Compound  Symmetry  Functional  Result
Ca2ZnN2  I4/mmm  r2SCAN  volume of the unit cell 160.7 Å³; number of formula units Z 2
tellurium tetrachloride  C2/c  r2SCAN+D4  unit cell volume 2405 Å³; number of formula units Z 16
fcc calcium  Fm-3m  r2SCAN  unit cell volume (4 atoms) 173.1 Å³; volume per atom 43.28 Å³
ilmenite-type lithium tantalate  R-3  PBEsol  volume of the unit cell (hexagonal axes, Z = 6) 333.7 Å³
BeSiAs2  Pmc21  r2SCAN  cell volume 151.3 Å³; number of formula units Z 2; volume per atom 18.91 Å³
L12 LuPd3  -  r2SCAN  volume of the unit cell (4 atoms) 66.39 Å³
W4Se5Te3  P3m1  r2SCAN+D3(BJ)  unit-cell volume 267.4 Å³; number of formula units Z 1
AgBi2SbO6  P21/m  r2SCAN+rVV10  volume of the conventional unit cell (Z = 2) 290.2 Å³
YIrH6  R-3m  r2SCAN  cell volume V (hexagonal axes, Z = 3) 200.6 Å³
NbNi  P4/mmm  PBEsol  cell volume V 27.55 Å³; number of atoms in the cell 2; volume per atom 13.78 Å³
silver antimony telluride  Cmmm  PBEsol  unit cell volume 213.6 Å³; number of atoms in the cell 8
yttrium oxide  R-3c  r2SCAN  cell volume V (hexagonal axes, 30 atoms) 436.8 Å³
sodium trititanate  P21/m  HSE06  volume of the conventional unit cell 289.4 Å³; number of formula units Z 2
Ag2MgSnTe4  I-4  r2SCAN+rVV10  unit-cell volume (16 atoms) 528.5 Å³
GeSi3O8  P3  rigid-ion Morse (force field)  unit cell volume 211.3 Å³; number of formula units Z 1
B1 strontium selenide  -  rSCAN  conventional cell volume (Z = 4) 246.2 Å³
InAl4As2Sb3  Cm  r2SCAN  unit-cell volume 551.7 Å³; number of formula units Z 2; volume per atom 27.59 Å³
zirconium germanate  Cmmm  PET-MAD-S 1.6 (machine-learned potential)  unit-cell volume 133.0 Å³; number of formula units Z 2; volume per atom 11.08 Å³
C24Cl16N2  P21/c  r2SCAN+rVV10  conventional cell volume 1451 Å³; number of atoms in the cell 84
NbW3S4Se4  Imm2  rVV10  unit cell volume (Z = 2) 489.2 Å³
Ba2IrCuO6  I4/m  PBEsol  unit cell volume (Z = 2) 261.7 Å³
Ba2Sr  P6222  r2SCAN  unit cell volume (Z = 3) 566.6 Å³; volume per atom 62.96 Å³
ScGaAl  P-6m2  PET-OMAD-S (machine-learned potential)  conventional cell volume (Z = 1) 52.04 Å³; volume per atom 17.35 Å³
barium pernitride  C2/c  SevenNet-0 (machine-learned potential)  cell volume 231.8 Å³; number of formula units Z 4
rocksalt scandium nitride  -  WC  unit cell volume (8 atoms) 89.71 Å³
Zr6WRh5  Immm  r2SCAN  unit cell volume (Z = 2) 426.7 Å³
CsNbWO6  Imma  PBE  conventional cell volume (36 atoms) 577.0 Å³
SnPb2S2Se  I4/mmm  PET-OMAD-S (machine-learned potential)  volume of the conventional unit cell 310.5 Å³; number of atoms in the cell 12
tetragonal palladium sulfide  -  PBEsol  cell volume 270.8 Å³; number of atoms in the cell 16; volume per atom 16.93 Å³
Li2VO3Cl  C2/m  r2SCAN+rVV10  cell volume V (Z = 4) 380.0 Å³
HoEuReB2  Pnma  PBE+U  conventional cell volume 389.6 Å³; number of formula units Z 4
NaTlO2  R-3m  LDA  unit cell volume (hexagonal axes) 155.2 Å³; number of formula units Z 3; volume per atom 12.94 Å³